First-principles data

Ba4SeS3 (Cmmm), point defect Se_S, 4e site at (0.25, 0.25, 0), most favorable growth conditions for the defect; r²SCAN+rVV10 with HSE06 band edges; formation energy (EF = Eg/2): 0.19 eV
BaSnBr6 (C2/m); r²SCAN+rVV10; m*h,b: 0.84 m_0; hole eff. mass (3° from [10−1]): 1.3 m_0; hole eff. mass (12° from [101]): 4.2 m_0
Co2UN2 (P-3m1); DFT-r2SCAN; ΔEf: -0.47 eV atom⁻¹
AuCu3Sn4 (C2/m), biaxially strained by -1.6% in the (100) plane; DFT-r2SCAN; electronic DOS in a window of about ±0.2 eV centered on the Fermi energy: 0.303 states/eV per atom; strain energy: 5.888 meV/atom; direction-averaged in-plane stress σip (positive for tension): -2.880 GPa